Computed values

lutetium nickel borocarbide (LuNi2B2C) (#139) by r2SCAN+rVV10 → magnetic moment 0.00 μB per atom
Ca2Bi2O7 (#152) by r2SCAN → magnetic moment 0.00 μB per atom
pyrochlore yttrium zirconate by PBEsol → magnetic moment 0.00 μB per atom
Fe2Cr3O12 (#14) by r2SCAN+U → magnetic moment 0.00 μB per atom
Rb2AgCaF6 (#123) by r2SCAN → magnetic moment 0.00 μB per atom
MoMn (R-3m) by r2SCAN → magnetic moment 0.00 μB per atom
SrY2CrN4 (#63) by r2SCAN → magnetic moment 0.00 μB per atom
FeCoC (#10), ↑↓↑↓ spin order by LDA → magnetic moment 0.00 μB per atom